{"compound": "VMnFeSi", "space_group": "F-43m", "method": "r²SCAN", "intensity reflection coefficient at 450 nm [%]": 65, "intensity reflection coefficient at 550 nm [%]": 65, "intensity reflection coefficient at 633 nm [%]": 62, "intensity reflection coefficient at 650 nm [%]": 62}
{"compound": "Zr3Ni3Ge2Si", "space_group": "P-62m", "method": "PBEsol", "remark": "without LO-TO splitting", "highest phonon wavenumber at q = 0 (without LO–TO splitting) [cm-1]": 335}
{"compound": "ScCuAl2", "space_group": "Cmcm", "method": "r²SCAN", "CIELAB lightness L*": 80, "CIE 1976 a* coordinate": 1, "b*": 3, "CIELAB chroma C*": 3}
{"compound": "La5Pt6", "space_group": "Cmmm", "method": "r²SCAN", "nearest-neighbour Pt–Pt distance [angstrom]": 2.64, "NN La–Pt separation [angstrom]": 2.98}